formula & symmetry & system & functional & result \\
\hline
CsRbPb2F6 & Pm & - & PBEsol & enthalpy of formation -2.44 eV/atom \\
Pb₃Sc₄O₁₂ & R3 & (0001) slab & r2SCAN & E_surf 0.89 J/m^2 \\
Zr2Mg & I4/mmm & - & HSE06 & enthalpy of formation -0.01 eV/atom \\
AgPd₃S₄ & P4₂/m & - & r2SCAN & K_0 101 GPa \\